Computed values

CrCoLa2O6 (R-3) by r2SCAN+U -> rms displacement at 298 K (O, c) 0.090 Å, rms displacement at 298 K (O, perpendicular to c) 0.080 Å
CaGeO3 (C2/c) by DFT-r2SCAN -> rms displacement at 298 K (Ca, a) 0.095 Å, rms displacement at 298 K (Ca, b) 0.087 Å, rms displacement at 298 K (Ca, c) 0.083 Å, rms displacement at 298 K (Ge, a) 0.068 Å, rms displacement at 298 K (Ge, b) 0.079 Å, rms displacement at 298 K (Ge, c) 0.071 Å
Au4Ti (I4/m) by DFT-r2SCAN -> rms displacement at 298 K (Ti, c) 0.077 Å, rms displacement at 298 K (Ti, perpendicular to c) 0.081 Å, rms displacement at 298 K (Au, c) 0.083 Å, rms displacement at 298 K (Au, perpendicular to c) 0.085 Å
La2O6S (C2/c) by DFT-r2SCAN -> rms displacement at 298 K (La, a) 0.082 Å, rms displacement at 298 K (La, b) 0.075 Å, rms displacement at 298 K (La, c) 0.073 Å, rms displacement at 298 K (S, a) 0.080 Å, rms displacement at 298 K (S, b) 0.079 Å, rms displacement at 298 K (S, c) 0.080 Å
Tl3AsS4 (Pnma) by r2SCAN+rVV10 -> rms displacement at 298 K (Tl, a) 0.168 Å, rms displacement at 298 K (Tl, b) 0.201 Å, rms displacement at 298 K (Tl, c) 0.175 Å, rms displacement at 298 K (As, a) 0.119 Å, rms displacement at 298 K (As, b) 0.146 Å, rms displacement at 298 K (As, c) 0.126 Å
MnY2F8 (C2/m) by r2SCAN+U -> rms displacement at 298 K (F, a) 0.104 Å, rms displacement at 298 K (F, b) 0.090 Å, rms displacement at 298 K (F, c) 0.098 Å
AlNi2Zr2Sb (I-42d) by DFT-r2SCAN -> rms displacement at 298 K (Zr, c) 0.063 Å, rms displacement at 298 K (Zr, perpendicular to c) 0.064 Å, rms displacement at 298 K (Ni, c) 0.068 Å, rms displacement at 298 K (Ni, perpendicular to c) 0.067 Å, rms displacement at 298 K (Al, c) 0.071 Å, rms displacement at 298 K (Al, perpendicular to c) 0.074 Å
CH3KO4S (P21/c) by r2SCAN+rVV10 -> rms displacement at 298 K (S, a) 0.137 Å, rms displacement at 298 K (S, b) 0.113 Å, rms displacement at 298 K (S, c) 0.124 Å
In3GeO6 (Cmc21) by DFT-r2SCAN -> rms displacement at 298 K (O, a) 0.097 Å, rms displacement at 298 K (O, b) 0.096 Å, rms displacement at 298 K (O, c) 0.094 Å
WCuBa2O6 (I4/mmm) by DFT-r2SCAN -> rms displacement at 298 K (Ba, c) 0.089 Å, rms displacement at 298 K (Ba, perpendicular to c) 0.076 Å, rms displacement at 298 K (Cu, c) 0.097 Å, rms displacement at 298 K (Cu, perpendicular to c) 0.062 Å, rms displacement at 298 K (W, c) 0.061 Å, rms displacement at 298 K (W, perpendicular to c) 0.057 Å
Ti4Ni15O24 (P-3m1) by r2SCAN+U -> rms displacement at 298 K (Ni, c) 0.063 Å, rms displacement at 298 K (Ni, perpendicular to c) 0.062 Å, rms displacement at 298 K (Ti, c) 0.060 Å, rms displacement at 298 K (Ti, perpendicular to c) 0.059 Å, rms displacement at 298 K (O, c) 0.072 Å, rms displacement at 298 K (O, perpendicular to c) 0.071 Å
RuLiCs2Cl6 (P-3m1) by r2SCAN+rVV10 -> rms displacement at 298 K (Cs, c) 0.173 Å, rms displacement at 298 K (Cs, perpendicular to c) 0.146 Å, rms displacement at 298 K (Li, c) 0.144 Å, rms displacement at 298 K (Li, perpendicular to c) 0.188 Å, rms displacement at 298 K (Ru, c) 0.112 Å, rms displacement at 298 K (Ru, perpendicular to c) 0.115 Å
SnBiLaO6 (P-31c) by DFT-r2SCAN -> rms displacement at 298 K (O, c) 0.095 Å, rms displacement at 298 K (O, perpendicular to c) 0.090 Å
In3O2F5 (Pnma) by DFT-r2SCAN -> rms displacement at 298 K (F, a) 0.098 Å, rms displacement at 298 K (F, b) 0.099 Å, rms displacement at 298 K (F, c) 0.095 Å
double perovskite TiZnLa2O6 by DFT-r2SCAN -> rms displacement at 298 K (Ti, a) 0.065 Å, rms displacement at 298 K (Ti, b) 0.067 Å, rms displacement at 298 K (Ti, c) 0.065 Å, rms displacement at 298 K (O, a) 0.084 Å, rms displacement at 298 K (O, b) 0.088 Å, rms displacement at 298 K (O, c) 0.085 Å
TiAl3 (I4/mmm) by DFT-r2SCAN -> rms displacement at 298 K (Ti, c) 0.059 Å, rms displacement at 298 K (Ti, perpendicular to c) 0.060 Å, rms displacement at 298 K (Al, c) 0.077 Å, rms displacement at 298 K (Al, perpendicular to c) 0.071 Å
MgRbP (P4/nmm) by r2SCAN+rVV10 -> rms displacement at 298 K (Rb, c) 0.127 Å, rms displacement at 298 K (Rb, perpendicular to c) 0.135 Å, rms displacement at 298 K (Mg, c) 0.113 Å, rms displacement at 298 K (Mg, perpendicular to c) 0.095 Å, rms displacement at 298 K (P, c) 0.107 Å, rms displacement at 298 K (P, perpendicular to c) 0.092 Å
VCaLiO4 (Cmcm) by DFT-r2SCAN -> rms displacement at 298 K (V, a) 0.072 Å, rms displacement at 298 K (V, b) 0.074 Å, rms displacement at 298 K (V, c) 0.083 Å, rms displacement at 298 K (O, a) 0.102 Å, rms displacement at 298 K (O, b) 0.099 Å, rms displacement at 298 K (O, c) 0.099 Å
InSeO3F (P-1) by DFT-r2SCAN -> rms displacement at 298 K (In, a) 0.078 Å, rms displacement at 298 K (In, b) 0.087 Å, rms displacement at 298 K (In, c) 0.087 Å, rms displacement at 298 K (Se, a) 0.101 Å, rms displacement at 298 K (Se, b) 0.089 Å, rms displacement at 298 K (Se, c) 0.086 Å
TiO2(B) (C2/m) by DFT-r2SCAN -> rms displacement at 298 K (Ti, a) 0.063 Å, rms displacement at 298 K (Ti, b) 0.063 Å, rms displacement at 298 K (Ti, c) 0.064 Å, rms displacement at 298 K (O, a) 0.082 Å, rms displacement at 298 K (O, b) 0.086 Å, rms displacement at 298 K (O, c) 0.079 Å
Pd3NiHf3As4 (Pm) by DFT-r2SCAN -> rms displacement at 298 K (Hf, a) 0.070 Å, rms displacement at 298 K (Hf, b) 0.070 Å, rms displacement at 298 K (Hf, c) 0.069 Å, rms displacement at 298 K (Ni, a) 0.098 Å, rms displacement at 298 K (Ni, b) 0.085 Å, rms displacement at 298 K (Ni, c) 0.086 Å